Computed values

crystal	space group	functional	remark	result
Ba1 O6 Sb2	P-31m, no. 162	HSE06	-	conventional cell volume 141.8 Å³; number of atoms in the cell 9
Cu2 K8 Mo3 O16	P1, no. 1	r2SCAN	-	unit cell volume (29 atoms) 549.0 Å³
Ge1 Ni1 Si1	F-43m, no. 216	optPBE-vdW	-	unit-cell volume (Z = 4) 179.6 Å³; volume per atom 14.97 Å³
Ag1 F3 Pd1	R-3c, no. 167	r2SCAN	-	volume of the unit cell (hexagonal axes) 416.7 Å³; number of atoms in the cell 30
Hf4PtAg	P4/mmm	LDA	-	unit cell volume (Z = 1) 113.2 Å³
Ge1 I6 K2	P4/mnc, no. 128	r2SCAN+rVV10	-	unit cell volume (Z = 2) 682.9 Å³
rock-salt ScS	Fm-3m	r2SCAN	-	unit cell volume (8 atoms) 141.3 Å³; volume per atom 17.66 Å³
TbTiSi	P4/nmm	r2SCAN	-	cell volume V 124.6 Å³; number of atoms in the cell 6; volume per atom 20.77 Å³
In3SbSe2	Fmmm	HISS+SOC	-	unit-cell volume 618.3 Å³; number of formula units Z 4
In2 Se3	R-3, no. 148	r2SCAN+rVV10	-	unit cell volume (hexagonal axes, Z = 6) 781.5 Å³; volume per atom 26.05 Å³
tetragonal BaCu2S2	-	PBEsol	-	conventional cell volume 182.9 Å³; number of formula units Z 2
Ge2 Mg2 S3 Te1	Cm, no. 8	r2SCAN	-	cell volume 349.1 Å³; number of formula units Z 2
TlHgCl3	Pnma	revPBE+D3	D3 may have made this false	unit cell volume 616.8 Å³; number of atoms in the cell 20
Cu2 Hf1 Sn1	P63/mmc, no. 194	r2SCAN	-	unit-cell volume (8 atoms) 132.1 Å³
As1 Fr1 Na2 Se4	I-42m, no. 121	LDA	-	unit cell volume (Z = 2) 486.7 Å³
N1 O1 P1	P1, no. 1	r2SCAN	-	unit-cell volume 102.6 Å³; number of formula units Z 3